First-principles data

Calculations on ZrRhNiCu (space group Pmmm) with PET-OMAD-S (machine-learned potential) yield a unit cell volume (Z = 1) of 55.14 Å³ and a volume per atom of 13.78 Å³.
Calculations on intermetallic Mn7Os (space group I4/mmm) with SevenNet-0 (machine-learned potential) yield a unit cell volume (16 atoms) of 179.6 Å³.
With r2SCAN, we obtain for La3AsS (space group P21/m) a unit cell volume (Z = 2) of 297.2 Å³.
With r2SCAN, we obtain for ordered AuAl0.5Ga0.5O2 (space group R-3m) a unit cell volume (hexagonal axes) of 277.8 Å³, a number of atoms in the cell of 24 and a volume per atom of 11.57 Å³.
Calculations on the lithium lead oxide Li8PbO6 (space group R-3) with PET-OMat-S (machine-learned potential) yield a unit cell volume (hexagonal axes) of 428.6 Å³ and a number of formula units Z of 3.
With rVV10, we obtain for Cd2Al2Se3Te2 (space group P-3m1) a unit cell volume of 256.5 Å³ and a number of formula units Z of 1.
Calculations on the cesium tin chloride Cs7Sn2Cl11 (space group Pmm2) with r2SCAN+rVV10 yield a unit cell volume (Z = 1) of 647.4 Å³.
Calculations on intermetallic NiPtCo2Al8 (space group P422) with PBE yield a unit cell volume of 176.9 Å³ and a number of formula units Z of 1.
With r2SCAN, we obtain for BeGaBS4 (space group I-4) a unit cell volume of 237.3 Å³ and a number of atoms in the cell of 14.
Calculations on the sodium bismuth fluoride NaBiF6 (space group R-3) with r2SCAN yield a unit cell volume (hexagonal axes, 24 atoms) of 375.4 Å³.
Calculations on NiC (space group Cmcm) with PBEsol yield a unit cell volume of 63.68 Å³ and a number of formula units Z of 4.
Calculations on InGa3N2As2 (space group Pm) with SevenNet-l3i5 (machine-learned potential) yield a unit cell volume of 145.4 Å³, a number of formula units Z of 1 and a volume per atom of 18.17 Å³.